First-principles data

Calculations on copper aluminum telluride in Pm, no. 6 (at p = 2 GPa) with rVV10 yield a lowest Γ-point phonon frequency excluding acoustic modes (imaginary reported as negative) of 32.93 cm^-1. Calculations on RbHf6N7 in R3m with DFT (r2SCAN) yield an elongation of the equilibrium crystal habit of 1. Calculations on ZnInPS in R3m, no. 160 (at T = 300 K) with DFT (r2SCAN) yield a lattice thermal conductivity of 13 W/m·K, an isotope-pure lattice thermal conductivity (LTC) of 13 W/m·K, a κL at 100 nm grain size of 5.5 W/m·K, a thermal diffusivity due to phonons of 8.1 mm²/s, a constant-volume volumetric heat capacity ρc_v of 1.64 MJ/(m³ K) and an anharmonic linewidth/frequency (heat-capacity-weighted, %) of 2.0. With r²SCAN+rVV10, we obtain for Rb₂NaTl₃Cl₆ in C2/m, no. 12 a density-of-states mass of conduction electrons of 0.52 m₀, an effective density of states at the conduction band edge at 300 K of 9.4e+18 cm⁻³, a gap to the next-higher conduction band of 0.63 eV, a hole eff. mass of 3.5 m₀, a m*_DOS,h of 8.2 m₀ and an effective DOS Nv (T = 300 K) of 5.9e+20 cm⁻³. Calculations on KZnMnBr5 in C2/c with r²SCAN+U+rVV10 yield a first-neighbor distance r(Zn–Br) of 2.40 Å, a first-neighbor distance r(Mn–Br) of 2.58 Å and a first-neighbor distance r(K–Br) of 3.22 Å. Calculations on 1L-SnS₂/Bi (01-12) with r²SCAN+rVV10 yield an unrelaxed W_sep of 0.338 J m⁻² and a work function Φ of the contact of 4.293 eV. With r²SCAN with spin–orbit coupling, we obtain for La₃BiO₄Se₃ in Amm2, no. 38 an intrinsic Saa(900 K) of 774 μV K⁻¹, a thermoelectric power of the undoped crystal parallel to the b axis at 900 K of 193 μV K⁻¹ and an undoped thermopower at 900 K with ∇T along c of -389 μV K⁻¹. Calculations on SrAu11Sn in C2/m with DFT (r2SCAN) yield a volume-normalised absorption cross-section of a small spherical particle in water over 400–700 nm of 25 μm²/μm³ and a volume-normalised absorption cross-section of a small spherical particle in water over 700–1350 nm of 3.4 μm²/μm³.